Simulation summary

At the HSE level, KZnFeF6 [Imma] shows a calculated lowest direct bandgap of 4.47 eV.